First-principles data

Compound	Symmetry	System	Method	Result	measured
cubic SnMo₃N	Pm-3m	-	DFT-r2SCAN	field gradient Vzz (Mo) -15.5 ×10²¹ V/m²; field gradient's asymmetry (Mo) 0.00; quadrupole coupling size (Mo) 8.25 MHz; highest NQR line (Mo) 2.48 MHz; field gradient Vzz (Sn) 0.00 ×10²¹ V/m²; field gradient Vzz (N) 0.00 ×10²¹ V/m²	-
Y₀.₅Ca₀.₅TiO₃	Pnma	random-alloy phase	r²SCAN+U	formation energy -3.53 eV/atom	-
orthorhombic SnIn₃Ba	Cmcm	-	DFT-r2SCAN	electrons per atom (filled shells, Sn 5s) 1.3; band centre from the Fermi level (filled shells, Sn 5s) -7.77 eV; electrons per atom (filled shells, Sn 5p) 3.0; band centre from the Fermi level (filled shells, Sn 5p) -2.99 eV	-
tetragonal Pt₂MgSc₂	P4/mbm	-	DFT-r2SCAN	colour CIELAB (L*) 77; colour CIELAB (a*) 5; colour CIELAB (b*) 5; colour CIELAB (C*) 7	-
orthorhombic AlInB₂N₄	Pmm2	-	PBEsol+D3	mean electron effective mass 0.35 m_e	-
triclinic WTa(1 0 0) surface	P-1	film thickness 10.5 Å	DFT-r2SCAN	density of states within about 0.2 eV of the Fermi level 0.932 states/eV per atom	-
MgPtIrO6	P-31c	-	r²SCAN + spin-orbit coupling	orbital moments (spins along [120], Pt) 0.050 μB	-
vacancy-ordered double perovskite cesium hexaiodotellurate	-	-	r²SCAN+rVV10	mean phonon frequency (Cs) 41 cm-1; mean phonon frequency (Te) 125 cm-1; mean phonon frequency (I) 64 cm-1	-
CaIn5Pb2	P4/mmm	(112) surface	DFT-PBEsol	work function 3.77 eV	-
MnTe2	P-3m1	-	r²SCAN+rVV10	magnetisation 0.46 T; spin polarisation at Fermi level 68 %	-
tetragonal Sn₂Hf₂Sc₂N	I4/mmm	-	DFT-r2SCAN	absorption of a small sphere in water (400 to 700 nm) 16 μm²/μm³; absorption of a small sphere in water (700 to 1350 nm) 6.2 μm²/μm³	-
trigonal Au₂BaTe₂	P-3m1	-	rev-vdW-DF2	lowest optical phonon at the zone centre (negative if imaginary) -27.62 cm⁻¹	-
orthorhombic Sn₁₃Mg₃Ca₁₆	Amm2	-	DFT-r2SCAN	mean Bader charge (Ca) 1.33 e; mean Bader charge (Mg) 1.43 e; mean Bader charge (Sn) -1.96 e	-
YCu3Ti4O12	Im-3	-	r²SCAN+U	magnetisation 0.11 T; spin polarisation at Fermi level -100 %	-
ZnFeSnO4	P4122	-	r²SCAN+U	gap slope with pressure 20.1 meV/GPa; theoretical gap slope with log volume -3.25 eV; theoretical least direct gap slope with log volume -3.26 eV; log moment slope with log volume 0.07; hydrostatic bulk modulus 161 GPa	-
rhombohedral InSc₂S	R3m	-	DFT-HSE06	formation energy -1.27 eV/atom	-
monoclinic VGaCa₂O₆	P2₁/c	-	DFT-r2SCAN	field gradient Vzz (Ca) -1.95 ×10²¹ V/m²; field gradient's asymmetry (Ca) 0.65; quadrupole coupling size (Ca) 1.92 MHz; highest NQR line (Ca) 0.394 MHz; field gradient Vzz (Ga) -0.50 ×10²¹ V/m²; field gradient's asymmetry (Ga) 0.43	-
FeIr5	Cmmm	-	r²SCAN+rVV10	formation energy -0.06 eV/atom	-
tetragonal MoFe₂Si	P4/mmm	-	DFT-r2SCAN	interband ε2 (3 eV) 18; interband ε2 (5 eV) 11	-
C5H7Cl2N5O	Pnma	-	r²SCAN+rVV10	energy above hull 97 meV/atom; cohesive energy 4.61 eV/atom; density 1.75 g/cm³	-
K2AgF3	Immm	-	DFT-r2SCAN	nearest neighbours (Ag–F) 2.48 Å; nearest neighbours (K–F) 2.57 Å	-
tetragonal ZnCuCaSi₂	I-4m2	-	DFT-r2SCAN	unscreened plasma energy of free electrons 4.96 eV; least unscreened plasma energy over polarisations 4.45 eV; lowest plasmon 15.31 eV; sunlight absorbed by an opaque piece 50 %; daylight through a 10 nm film 31 %; width of hyperbolic range 0.00 eV	-
orthorhombic Ir₆Cr₅Si	Immm	-	DFT-r2SCAN	states at Fermi level with spin-orbit coupling 0.46 per eV per atom; cohesive energy with spin-orbit coupling 5.40 eV/atom	-
Ag2P2O5F2	C2/c	holes	HSE06 + spin-orbit coupling	Seebeck coefficient at 900 K (doping 1e+18 per cm³) 824 μV/K; Seebeck coefficient at 900 K (doping 1e+19 per cm³) 625 μV/K; Seebeck coefficient at 900 K (doping 1e+20 per cm³) 427 μV/K; Seebeck coefficient at 900 K (doping 1e+21 per cm³) 230 μV/K	-
BaMgCdBr6	P-31c	-	r²SCAN+rVV10	distance to the next valence band 0.00 eV	-
monoclinic Zr₃ScP₄	P2/c	-	DFT-r2SCAN	elastic constant (C11) 234 GPa; elastic constant (C12) 67.3 GPa; elastic constant (C13) 95.4 GPa; elastic constant (C22) 233 GPa; elastic constant (C23) 93.0 GPa; elastic constant (C33) 207 GPa	-
trigonal AgSb₂	P-3m1	-	r²SCAN+rVV10	permittivity at 633 nm (ε1) -22; permittivity at 633 nm (ε2) 48	-
tetragonal Sn₂RhNiBa	I-4m2	-	DFT-r2SCAN	field gradient Vzz (Ba) -8.66 ×10²¹ V/m²; field gradient's asymmetry (Ba) 0.00; quadrupole coupling size (Ba) 49.4 MHz; highest NQR line (Ba) 24.7 MHz; field gradient Vzz (Ni) 0.11 ×10²¹ V/m²; field gradient's asymmetry (Ni) 0.00	-
triclinic C₂₀H₁₄N₆PdS₄	P-1	-	r²SCAN+rVV10	electron density of states mass 6.5 m_e; effective density of conduction states at 300 K 4.2e+20 per cm³; distance to the next conduction band 0.89 eV; hole mass 7.5 m_e; hole density of states mass 5.1 m_e; effective density of valence states at 300 K 2.9e+20 per cm³	-
C15 Ru₂Np	-	-	DFT-r2SCAN	shear modulus 26.0 GPa; Young's modulus 74.2 GPa; Poisson ratio 0.43; density 13.8 g/cm³; hydrostatic bulk modulus 168 GPa; universal anisotropy index 1.2	-
Ba3ZnNb2O9	P-3m1	-	DFT-r2SCAN	density 6.49 g/cm³; energy above competing phases -24 meV/atom; cohesive energy 6.06 eV/atom	density 6.511 g/cm³ (1:2 ordered hexagonal perovskite, theoretical density from lattice parameters)
Y2AgAl3	Cm	-	DFT-r2SCAN	density 4.76 g/cm³; energy above competing phases 21 meV/atom; cohesive energy 4.16 eV/atom; states at Fermi level 0.47 per eV per atom	-